DFT results

tetragonal Al₅Mn₂Mo in I4/mmm, -3% uniaxial strain along [100] | SCAN+rVV10 | magnetic moment: 0.6 μB/atom
cubic W₄SrO₁₂(211) slab in Im3̄m | r2SCAN+rVV10 | surface energy: 1.2 J/m2
hexagonal InCu₄Mn in P6₃mc | r²SCAN | bulk modulus: 127 GPa
tetragonal Ga₂ScLa in P4/mmm, -0.5% uniaxial strain along [001] | mBEEF | volume: 22 Å³/atom
triclinic TaZnO₃F in P1̄, oxygen-on-fluorine antisite defect, in the growth that favours it most | r2SCAN with HSE06 band edges (remark: further charges may be stable) | formation energy with Fermi level in mid gap: 0.45 eV
zinc blende MgTe, negative charge carriers (e⁻) | HSE06 with spin–orbit coupling | Seebeck coefficient at 900 K (doping 1e+18 per cm³): -514 μV/K | Seebeck coefficient at 900 K (doping 1e+19 per cm³): -327 μV/K | Seebeck coefficient at 900 K (doping 1e+20 per cm³): -190 μV/K
MnP-type VS, +1% biaxial strain in the (001) plane | r²SCAN | density of states within about 0.2 eV of the Fermi level: 0.904 states/eV per atom | energy relative to the unstrained cell: 2.248 meV/atom | mean in-plane stress, positive in tension: 2.340 GPa
triclinic InAuNiPd in P1̄ | DFT-LDA | theoretical band gap: 0.0 eV
orthorhombic Zn₂Ag₃Ba in Cmcm | r²SCAN | states at the Fermi level per eV per atom of its element (Ba 5d): 0.86 | states at the Fermi level per eV per atom of its element (Ag 4d): 0.037 | states at the Fermi level per eV per atom of its element (Zn 3d): 0.007
tetragonal SnPb₄S₃Se₂ in I4/mmm, -2% uniaxial strain along [110] | GGA-PBEsol | energy relative to the unstrained cell: 5.190 meV/atom | uniaxial stress, positive in tension: -3.213 GPa
WGe2 in I4/mmm | PBEsol with spin–orbit coupling | plasma energy: 3.4 eV | root mean square Fermi speed: 0.42 ×10⁶ m/s | states of both spins at Fermi level: 0.36 per eV per atom | electron phonon coupling lambda: 0.40 | transport electron phonon coupling: 0.40 | phonon energy below which half of the transport coupling lies: 16 meV
HgCdTeS in I212121, gap: G0W0, wavelength: 1550, height: 310 | r2SCAN+rVV10 with the gap of G0W0 from r2SCAN, with independent particles | highest principal refractive index at 1550 nm: 3.18
hexagonal NaBC in P6₃/mmc | r²SCAN | formation energy: -0.2 eV/atom
cubic MnBa₂TeO₆ in Fm3̄m | r2SCAN+U | field gradient Vzz (Te): 0.112 ×10²¹ V/m² | field gradient's asymmetry (Te): 0.00 | field gradient Vzz (O): 11.9 ×10²¹ V/m² | field gradient's asymmetry (O): 0.00 | quadrupole coupling size (O): 7.36 MHz
orthorhombic Al₂Sr₂O₅ in Ima2, aluminum-site titanium, site 4a at 0 0 0.5 | r2SCAN with HSE06 band edges (remark: further charges may be stable) | emission width at 300 K (hole capture at charge 0): 0.73 eV
Ga2Te5 in Cc | r2SCAN+rVV10 | elastic constant (C44): 11.4 GPa | elastic constant (C55): 7.0 GPa | elastic constant (C66): 18.0 GPa | elastic constant (C15): -0.1 GPa | elastic constant (C25): 0.0 GPa | elastic constant (C35): 0.1 GPa
rhombohedral YNaSSe(112̄0) slab in R3m, 4.0 Å film | r2SCAN+D3(BJ)-ATM | surface energy: 0.8 J/m2
MgZnCd5O7 in Cm | r2SCAN+D4 | volume: 15 Å³/atom
tetragonal SnGa₄Sb₂Te in I4̄2m, at 300 K | r2SCAN+rVV10 | lattice thermal conductivity (a): 15 W/(m K) | lattice thermal conductivity (b): 15 W/(m K) | lattice thermal conductivity (c): 13 W/(m K)
tetragonal WNiSr₂O₆ in I4/m, -1% uniaxial strain along [001] | mBJ (remark: doubtful) | hole mass (harmonic mean over directions): 0.759 m_e
monoclinic VHgAgO₄ in C2 | r²SCAN | distance to the next valence band: 0.17 eV
tetragonal ordered In₀.₇₅Ga₀.₂₅Sb in I4̄2m, +1% uniaxial strain along [110] | r²SCAN | energy relative to the unstrained cell: 0.638 meV/atom | uniaxial stress, positive in tension: 0.600 GPa
tetragonal Al₅Sc₄Y in P4/mmm | r²SCAN | permittivity at 633 nm (ε1): -1.4 | permittivity at 633 nm (ε2): 30
orthorhombic ZnRhMg in Amm2, +3% biaxial strain in the (100) plane, other dimensions held | r²SCAN | theoretical band gap: 0.0 eV
rhombohedral ordered In₁.₅Ga₀.₅O₃ in R3̄, indium-site cerium | r2SCAN with HSE06 band edges (remark: further charges may be stable) | zero phonon line (hole capture at charge 0): 2.08 eV | relaxation energy (hole capture at charge 0): 0.65 eV | mean phonon energy (hole capture at charge 0): 67 meV | lower bound on the Huang Rhys factor (hole capture at charge 0): 9.6 | classical barrier to nonradiative capture (hole capture at charge 0): 0.79 eV | emission peak if radiative (hole capture at charge 0): 1.43 eV
Ga2SiSe in I-42d | r²SCAN | band centre from the valence band top (filled shells, Se 4p): -3.58 eV
monoclinic Bi₂DyK₃Se₆ in C2/m | r2SCAN+rVV10 | electrons per atom (filled shells, Se 4p): 4.9 | band centre from the valence band top (filled shells, Se 4p): -1.55 eV
CaIn5 in Cmmm | r²SCAN | formation energy: -0.3 eV/atom
orthorhombic TaSrO₃ in Pnma, at 600 K | r²SCAN | frequency below which heat is carried (50%): 142 cm-1 | frequency below which heat is carried (90%): 403 cm-1
RbTl2UCl8 in P2/m | r2SCAN+rVV10 | field gradient Vzz (Rb): -4.26 ×10²¹ V/m² | field gradient's asymmetry (Rb): 0.06 | quadrupole coupling size (Rb): 13.7 MHz | highest NQR line (Rb): 6.88 MHz | field gradient Vzz (Tl): 20.7 ×10²¹ V/m² | field gradient's asymmetry (Tl): 0.62
monoclinic NbCuO₃ in P2₁/c, oxygen-site vacancy, site 4e at 0.25 0.62 0.01 | r2SCAN with HSE06 band edges (remark: further charges may be stable) | transition level above valence band (+2/0): 1.33 eV
Sc4RhGa2Al in R-3m | r²SCAN | nearest neighbours (Sc–Rh): 2.76 Å | nearest neighbours (Sc–Ga): 2.83 Å | nearest neighbours (Sc–Al): 2.92 Å